First-principles data

compound  space group  case  method  result
ErPd3S4  Pm-3n  -  r2SCAN  interband ε2 (3 eV) 9.8; interband ε2 (5 eV) 7.7
InPbSb  P63mc  -  PBEsol  volume 30.4 Å³ per atom
BCl3  P63/m  at 4 GPa  PBEsol+D3  lowest optical phonon at the zone centre (negative if imaginary) 78.70 cm⁻¹
AsCHf3  Cmcm  -  r2SCAN  interband ε2 (3 eV) 12; interband ε2 (5 eV) 9.1
HfPd6Zn5  Cmmm  -  r2SCAN  colour CIELAB (L*) 78; colour CIELAB (a*) -1; colour CIELAB (b*) 3; colour CIELAB (C*) 3
Sn6As2Te3S  C2/m  -  r²SCAN+rVV10  resistivity times mean free path along worst axis 24.6 ×10⁻¹⁶ Ω m²
HfSnTe4  Cmc21  -  r²SCAN+rVV10 and r²SCAN  hole Frohlich coupling 0.354; hole polaron binding 5.3 meV; hole polaron mass 0.39 m_e; mean longitudinal polar phonon 15 meV
BiMgSbSr2  Cmc21  -  r²SCAN+rVV10 and r²SCAN  strongest Raman line 71 cm-1; strongest Raman line percent of area 22; strongest Raman line efficiency 1200 ×10⁻⁹ per cm per sr; total Raman efficiency 5400 ×10⁻⁹ per cm per sr; mean electronic permittivity 9.20